[r2SCAN+U] NiNaAsO4 (space group R-3): B0 = 79 GPa
[HSE] BaCaMnS3 (space group Pnma): calculated minimum direct band gap = 2.68 eV
[r2SCAN+rVV10] orthorhombic BaI2(100)/orthorhombic BiGaO3(001): work of interfacial separation = 0.754 J m-2, minimum distance across the interface d_min = 2.60 angstrom, interface dipole = 0.543 eV
[r2SCAN+U] silver nickel platinum oxide Ag3Ni2PtO6 (space group C2/m): E_f = -0.77 eV per atom
[r²SCAN] titanium tantalum indium carbide TiTaInC (space group P-6m2): ρλ along the worst axis = 30.3 ×10⁻¹⁶ Ω m²
[r2SCAN with HSE06's shift] a-Si0.53B0.47OxNy (N/(N+O) = 0.46) (remark: a learned potential made the glass): calculated optical gap E_opt from Tauc extrapolation = 4.962 eV, refractive index at a wavelength of 633 nm = 1.691
[r2SCAN+rVV10 shifted to the HSE06 gap] C6H14N2O9 (space group C2/c): static refractive index n(0) = 1.54, optical dielectric constant = 2.38, RI at 589 nm = 1.56, Δn(λ → ∞) = 0.224, birefringence at 589 nm = 0.237, Abbe number (νd) = 59
[GGA-PBEsol] Ti-Fe-Pt compound Ti2Fe3Pt4 (space group C2/m), (001) surface, 7.7-Å-thick slab: calculated bandgap energy = 0.00 eV
[r²SCAN] Ga3NAs2 (space group I-4m2), (001) in-plane biaxial strain of +1.5%, no out-of-plane cell relaxation: energy difference ΔE with respect to the unstrained lattice = 5.610 meV atom⁻¹, average in-plane normal stress (+ tensile, − compressive) = 3.136 GPa
[r²SCAN] palladium selenide Pd2Se (space group Pnma): B0 = 110 GPa
[GGA-PBEsol] PdCaBN (space group P4/nmm), +2% isotropic strain within the (110) plane (remark: doubtful): energy difference ΔE with respect to the unstrained lattice = 9.533 meV atom⁻¹
[r²SCAN] Cr-Co-Rh compound CrCoRh (space group Cmcm): cell volume per atom = 12.7 A^3/atom
[r²SCAN] yttrium gold germanide Y3Au4Ge4 (space group Immm): E_f = -0.73 eV per atom
[r2SCAN+rVV10] CrNb2Te6 (space group C2/m): EFG tensor eigenvalue Vzz for Cr = 1.36 ×10²¹ V/m², Cr quadrupolar asymmetry parameter ηQ = 0.18, Cr NQCC (absolute value) = 4.95 MHz, position of the highest-frequency peak in the chromium NQR spectrum = 2.49 MHz, EFG tensor eigenvalue Vzz for Nb = 5.39 ×10²¹ V/m², Nb quadrupolar asymmetry parameter ηQ = 0.96
[r²SCAN] ordered MnRh2Ga0.5Al0.5 (space group P4/mmm): E_f = -0.76 eV per atom
[r2SCAN+rVV10] Ge3F8 (space group P21/c): bulk interlayer spacing = 4.47 angstrom, shortest interatomic distance between layers = 2.86 angstrom